Within DFT-r2SCAN, rutile germanium dioxide is found to have a total magnetic moment per formula unit of 0.00 μB.

BiSnTe3 (space group R-3, no. 148) was studied in r²SCAN+rVV10, where its total magnetic moment per formula unit equals 0.00 μB.

palladium(II) fluoride (PdF2) (space group P2_1/c, no. 14) was studied in DFT-HSE06, where its total magnetic moment per formula unit equals 0.00 μB.

Ba4Zr3Sn5O20 (space group R-3m) was studied in DFT-r2SCAN, where its total magnetic moment per formula unit equals 0.00 μB.

Within r²SCAN+rVV10, CoTi2Te5 (space group C2/m, no. 12) (remark: the magnetic order is undecided) is found to have a total magnetic moment per formula unit of 0.5 μB.

Within DFT-r2SCAN, Tl4BaV2O8 (space group R-3m, no. 166) is found to have a total magnetic moment per formula unit of 0.00 μB.

YPdGa5 (space group P4/mmm, no. 123) was studied in DFT-r2SCAN, where its total magnetic moment per formula unit equals 0.00 μB.

GaHf5N8 (space group F-43m, no. 216) was studied in DFT-PBEsol (remark: the magnetic order is undecided), where its total magnetic moment per formula unit equals 0.52 μB.

molybdenum trioxide (MoO3) (space group Cm, no. 8) was studied in r²SCAN+D4, where its total magnetic moment per formula unit equals 0.00 μB.

silver tungstate (Ag2WO4) (space group Fd-3m, no. 227) was studied in DFT-PBEsol, where its total magnetic moment per formula unit equals 0.00 μB.

SmRh3O6 (space group C2/m, no. 12) was studied in DFT-r2SCAN (remark: 4f moments left out), where its total magnetic moment per formula unit equals 0.00 μB.

Within WC, CrMnPt4Al2 (space group P4/mmm, no. 123) (remark: not the ground state) is found to have a total magnetic moment per formula unit of 7.43 μB.